TiIrAl₂(100) slab (space group I4̄m2), 5.8 Å thin film
functional: PET-OMAD-S (machine-learned potential)
surface formation energy: 1.85 J/m²

Y₂CuAgC (space group P4/mmm)
functional: HISS
remark: without LO-TO splitting
top zone-centre optical mode: 625 cm-1

LiFeSe₂ (space group I4̄2d)
functional: HSE
computed minimum direct band gap: 2.30 eV

Ag(BF₄)F (space group P4/n)
functional: r²SCAN
mass density: 4.02 g/cc
decomposition energy (negative if stable): -36 meV atom⁻¹
cohesive energy of the solid: 4.21 eV atom⁻¹

Y2Cr2O7 (space group I41/a)
functional: r2SCAN+U
volume: 11.2 Å³ per atom

Y₃Si₅/Si(100) contact, with interfacial C
functional: r2SCAN with HSE06 band edges
remark: this method failed its lab check
n-type Schottky barrier height: 0.37 eV
p-type Schottky barrier height: 0.75 eV

α-Zr2O(PO4)2 (space group C2/m), electrons
functional: HSE06+SOC
(S²σ/τ)_max at T = 300 K: 10 ×10¹⁰ W/(m K² s)
(S²σ/τ)_max at T = 600 K: 14 ×10¹⁰ W/(m K² s)
(S²σ/τ)_max at T = 900 K: 17 ×10¹⁰ W/(m K² s)

Ru₅Ni₂Ge₄ (space group P3m1)
functional: GGA-PBEsol
formation enthalpy: -0.10 eV atom⁻¹